Simulation summary

At the GGA-PBE level, BaPbTi₂O₆ [I4mm, No. 107] shows a unit-cell volume of 281.1 Å³ and a number of formula units Z of 2.
At the GGA-PBE level, NaNSe₂ [Imm2, No. 44] shows a unit-cell volume (8 atoms) of 232.2 Å³ and a volume per atom of 29.02 Å³.
According to r2SCAN+rVV10, mercury(I) oxide (Hg₂O) [Pn3̄m, No. 224] has a unit-cell volume of 137.5 Å³ and a number of formula units Z of 2.
According to r2SCAN meta-GGA, AgMg₂InTe₄ [I4̄2m, No. 121] has a unit-cell volume (16 atoms) of 543.7 Å³ and a volume per atom of 33.98 Å³.
According to r2SCAN meta-GGA, CaPdPtGe₂ [I4̄m2, No. 119] has a unit-cell volume of 188.3 Å³ and a number of atoms in the cell of 10.
At the r2SCAN+rVV10 level, SrLaAgTe3 [C2/m] shows a unit-cell volume (24 atoms) of 802.6 Å³.
At the r2SCAN meta-GGA level, HoAgSe2 [I41md] shows a unit-cell volume (Z = 4) of 390.1 Å³.
At the GGA-PBE level, Cu2MnGaSe4 [I-4] shows a unit-cell volume (16 atoms) of 360.7 Å³.
According to r2SCAN meta-GGA, CaAu₆Bi₂ [P3m1, No. 156] has a unit-cell volume (Z = 2) of 385.4 Å³.
At the BEEF-vdW level, TaMoSi [P-62m] shows a unit-cell volume (Z = 3) of 139.0 Å³.
At the rev-vdW-DF2 level, MnSnN2 [P3m1] shows a unit-cell volume of 58.87 Å³, a number of formula units Z of 1 and a volume per atom of 14.72 Å³.
At the PET-OMAD-S (machine-learned potential) level, Ga₂Al₂Se₃S₃ [Cm, No. 8] shows a unit-cell volume of 406.7 Å³ and a number of formula units Z of 2.
At the GGA-PBEsol level, BaRuNiAs₂ [I4̄m2, No. 119] shows a unit-cell volume of 198.5 Å³ and a number of formula units Z of 2.
At the rev-vdW-DF2 level, IrSeI [P42/mmc] shows a unit-cell volume of 313.9 Å³, a number of formula units Z of 4 and a volume per atom of 26.16 Å³.
At the SevenNet-l3i5 (machine-learned potential) level, germanium dioxide (GeO₂) [P6₃/mmc, No. 194] shows a unit-cell volume (12 atoms) of 255.5 Å³.
At the GGA-PBE level, SmPdTl [P6̄2m, No. 189] shows a unit-cell volume (Z = 3) of 211.3 Å³ and a volume per atom of 23.48 Å³.
According to GGA-PBEsol, SrZnSi [Pnma, No. 62] has a unit-cell volume (12 atoms) of 254.6 Å³.
According to r2SCAN meta-GGA, Li9NS3 [Pm-3m] has a unit-cell volume (Z = 1) of 163.0 Å³ and a volume per atom of 12.54 Å³.
According to rVV10, C₇H₄BrNO [P2₁, No. 4] has a unit-cell volume of 317.8 Å³ and a number of formula units Z of 2.
At the HISS level, ZrGeO4 [P4/nbm] shows a unit-cell volume of 121.6 Å³, a number of formula units Z of 2 and a volume per atom of 10.13 Å³.
At the GGA-PBEsol level, TaRhP [P6̄2m, No. 189] shows a unit-cell volume (Z = 3) of 125.9 Å³.
According to r2SCAN+U, SrCa₂Cr₂O₇ [Cmcm, No. 63] has a unit-cell volume of 554.4 Å³ and a number of atoms in the cell of 48.
At the r2SCAN+rVV10 level, Rb2NaP [P63/mmc] shows a unit-cell volume of 264.5 Å³ and a number of formula units Z of 2.
According to LAK, Hf₂Au [I4/mmm, No. 139] has a unit-cell volume (Z = 2) of 126.4 Å³.
According to r2SCAN meta-GGA, CsBeTaO₄ [F4̄3m, No. 216] has a unit-cell volume of 517.7 Å³ and a number of formula units Z of 4.
At the r2SCAN+rVV10 level, Au₅SbS₄ [P1̄, No. 2] shows a unit-cell volume (20 atoms) of 458.8 Å³ and a volume per atom of 22.94 Å³.
According to r2SCAN+D3(BJ), C12H10Cl2ZnN2O4 [P-1] has a unit-cell volume (31 atoms) of 318.9 Å³.
At the HSE06 hybrid DFT level, Cs₃RbTe₂Cl₈Br₄ [P4̄m2, No. 115] shows a unit-cell volume of 641.3 Å³ and a number of formula units Z of 1.
According to DFT-LDA, Ca₂OSe [P4/nmm, No. 129] has a unit-cell volume of 155.9 Å³, a number of formula units Z of 2 and a volume per atom of 19.48 Å³.
According to r2SCAN+D3(BJ)-ATM, Ba2CaAl2As4 [C2/m] has a unit-cell volume of 480.1 Å³ and a number of formula units Z of 2.
At the r2SCAN+rVV10 level, NbRuNiCu [P1̄, No. 2] shows a unit-cell volume of 52.33 Å³, a number of atoms in the cell of 4 and a volume per atom of 13.08 Å³.
According to mBEEF, V3CrC4 [P4/mmm] has a unit-cell volume (8 atoms) of 69.48 Å³.